First-principles data

Task: estimate the DFT (r2SCAN) result for Ir₃Co₃Ti₂ (Pmmm, #47).
Answer: total magnetic moment 0.00 μB per formula unit

Task: estimate the HSE06+D3 result for CuP2 (P21/c).
Answer: magnetic moment 0.00 μB per formula unit

Q: What does r2SCANh give for Na2OsO4 (P-62m)?
A: The magnetic moment is 0.00 μB/formula unit.

Task: estimate the DFT (r2SCAN) result for CuNi₂Li₃Si₂ (P4̄m2, #115).
Answer: net magnetic moment per f.u. 0.00 Bohr magnetons

Q: What does DFT (r2SCAN) give for Sn₃BaO₄ (R3m, #160)?
A: The total magnetic moment is 0.00 μB per formula unit.

Q: What does r2SCAN+U give for Fe₄CaBaO₈ (P3̄1m, #162)?
A: The magnetic moment per formula unit is 0.00 μB.

Task: estimate the r2SCAN+U result for FeK₃O₃ (C2/m, #12).
Answer: magnetic moment 0.00 μB per formula unit

Q: What does DFT (r2SCAN) give for Zr₂ScRbO₂N₂ (P6₃mc, #186)?
A: The magnetic moment is 0.00 μB/formula unit.